| Crystal | Space group | Method | Remark | Result |
|---|---|---|---|---|
| Pt1 Zn4 | Im-3m | r2SCAN | - | solar absorptance of an opaque sample 43 %; light transmittance τv of a 10 nm layer 10 %; average interband contribution to Im(ε) in the 800–2500 nm range 4.4 |
| Cd1 N1 Zr3 | Pmmm | HSE06 | - | calculated energy band gap 0.00 eV |
| Fd-3m LaRh2(110) on Fd-3m La2Zr2O7(110) | - | r2SCAN+rVV10 with HSE06 band edges | this method failed a lab check: a barrier's change between two metals on one substrate | n-type Schottky barrier 1.70 eV; p-type Schottky barrier 3.85 eV |
| elpasolite Cs2NaBiF6 | - | r2SCAN | - | Fröhlich polaron constant α of conduction electrons 9.87; Fröhlich coupling constant α for holes 16.1; average ħω_LO 34 meV |